Simulation summary

## Sc2TiSiO7 (space group Cm)
MACE-MPA-0 (machine-learned potential) results
volume of the conventional unit cell: 278.4 Å³
number of atoms in the cell: 22

## Ti3PtZn2 (space group P4mm)
HSE03 results
unit-cell volume (6 atoms): 93.67 Å³

## Y2PS (space group P4/mmm)
revTPSS results
unit cell volume: 87.03 Å³
number of formula units Z: 1

## Ta5NbMo6 (space group Immm)
r2SCAN results
cell volume V (Z = 2): 399.1 Å³